r²SCAN predicts that scheelite-type dysprosium orthovanadate has an electron Frohlich coupling of 4.07, an electron polaron binding of 272 meV, an electron polaron mass of 9.1 m_e, a hole Frohlich coupling of 4.01, a hole polaron binding of 268 meV and a hole polaron mass of 9.7 m_e.

r²SCAN predicts that CuPtCa in Imma has a bulk modulus of 112 GPa.

PBEsol gives rock-salt sodium bromide in Fm3̄m (uniaxial [110] strain of +1%) a lowest optical phonon at the zone centre (negative if imaginary) of 134.1 cm⁻¹.

r²SCAN gives K3Ca2RuO6 in C2/m a hole mass (along a) of 3.0 m_e.

r²SCAN predicts that sodium biselenate in P2₁/c has a shear modulus of 15.6 GPa, a Young's modulus of 39.6 GPa, a Poisson ratio of 0.27, a density of 3.07 g/cm³, a hydrostatic bulk modulus of 28.2 GPa and a universal anisotropy index of 0.45.

r²SCAN gives V₄Sr₄O₁₁ in Cmmm a reflectance at 58.4 nm by TDDFT of 6.5 %, a reflectance at 30.4 nm by TDDFT of 1.19 %, a depth of absorption at 58.4 nm by TDDFT of 8.6 nm and a depth of absorption at 30.4 nm by TDDFT of 15.9 nm.

r²SCAN+rVV10 gives Bi₂AuSm in P4/nmm a permittivity at 633 nm (ε1) of -6.3 and a permittivity at 633 nm (ε2) of 29.

PBEsol gives SiGeS4 in I-4 (-2% biaxial strain in the (100) plane) (remark: doubtful) a hole mass (harmonic mean over directions) of 0.998 m_e.